Computed values

Q: What does GGA-PBE give for Ba<sub>2</sub>Ca<sub>3</sub>Sb<sub>3</sub> (#193)?
A: The volume of the unit cell (16 atoms) is 597.4 Å³.

Q: What does vdW-DF-C09 give for La<sub>2</sub>IrAg (#11)?
A: The volume of the conventional unit cell (8 atoms) is 201.6 Å³.

Task: estimate the r2SCAN+D3(BJ) result for ordered Ga<sub>0.75</sub>Al<sub>0.25</sub>N (#160).
Answer: unit cell volume (hexagonal axes, 24 atoms) 264.9 Å³

Task: estimate the r²SCAN result for NiAs-type BaO (#194).
Answer: conventional cell volume (Z = 2) 82.10 Å³

Task: estimate the GGA-PBEsol result for BaCdS<sub>2</sub>O<sub>8</sub> (#2).
Answer: conventional cell volume (Z = 1) 160.3 Å³

Q: What does BEEF-vdW give for ordered CsK<sub>1.5</sub>Na<sub>0.5</sub>H<sub>2</sub>Br (#38)?
A: The unit cell volume (24 atoms) is 828.1 Å³.

Q: What does r²SCAN give for Y3Zr (Pmm2)?
A: The conventional cell volume is 120.8 Å³, the number of atoms in the cell is 4 and the volume per atom is 30.20 Å³.

Task: estimate the PET-OMat-S (machine-learned potential) result for V<sub>3</sub>Se (#223).
Answer: unit cell volume (Z = 2) 105.3 Å³